Computed values

compound	space group	method	result
tetragonal Ag1 Gd1 La2	I4/mmm	DFT (PBEsol)	cell volume V 464.0 Å³; number of atoms in the cell 16; volume per atom 29.00 Å³
rhombohedral Al3 Cu1 Ni3 Si1	R3	r2SCAN meta-GGA	cell volume V (hexagonal axes) 287.3 Å³; number of atoms in the cell 24
MoCuNi2	I4/mmm	r2SCAN meta-GGA	cell volume V (Z = 2) 95.08 Å³
rhombohedral Cs6 I8 Sr1	R3̄	r2SCAN+rVV10	cell volume V (hexagonal axes, 45 atoms) 2353 Å³